First-principles data

IrRu5Cr2 (Amm2, #38); DFT-r2SCAN; log moment slope with log volume 2.91; hydrostatic bulk modulus 255 GPa
In4IrSc5 (P4/mmm, #123); DFT-r2SCAN; log moment slope with log volume 0.73; hydrostatic bulk modulus 81.7 GPa
Nb3Mn3N (I41md); DFT-r2SCAN; log moment slope with log volume 1.54; hydrostatic bulk modulus 156 GPa
Co7Er2B3 (P6/mmm, #191); DFT-r2SCAN (remark: 4f moments left out); log moment slope with log volume 1.09; hydrostatic bulk modulus 197 GPa
Co4Ir3 (Immm); DFT-r2SCAN; log moment slope with log volume 1.45; hydrostatic bulk modulus 213 GPa
C15 Rh2Eu; DFT-r2SCAN; log moment slope with log volume 0.21; hydrostatic bulk modulus 136 GPa
ScNiRhPt (Pmmm); DFT-r2SCAN; log moment slope with log volume 1.19; hydrostatic bulk modulus 189 GPa
RhVSb (F-43m, #216); DFT-r2SCAN; log moment slope with log volume 1.56; hydrostatic bulk modulus 144 GPa
TaRuAgO6 (P312, #149); DFT-r2SCAN; log moment slope with log volume -0.07; hydrostatic bulk modulus 93.1 GPa
La3GeSi (Pmmn, #59); DFT-r2SCAN; log moment slope with log volume -3.14; hydrostatic bulk modulus 43.3 GPa
CoNi4Al5 (P4/mmm); DFT-r2SCAN; log moment slope with log volume 2.64; hydrostatic bulk modulus 177 GPa
InNi2Sr (Pmma, #51); DFT-r2SCAN; log moment slope with log volume 3.23; hydrostatic bulk modulus 55.6 GPa
Mn3TaHf2 (P63/mmc, #194); DFT-r2SCAN; log moment slope with log volume 1.85; hydrostatic bulk modulus 106 GPa
Ga2FeNb6 (P-62m, #189); DFT-r2SCAN; log moment slope with log volume 19.6; hydrostatic bulk modulus 169 GPa
Mn4GeC2As (P-6m2, #187); DFT-r2SCAN; log moment slope with log volume 1.47; hydrostatic bulk modulus 153 GPa
La6RhGe2 (P-62m); DFT-r2SCAN; log moment slope with log volume 11.6; hydrostatic bulk modulus 54.4 GPa